DFT results

compound	symmetry	theory	unit cell volume (Z = 4) [Å³]
γ-TeO2	P212121	PET-OMat-S (machine-learned potential)	204.2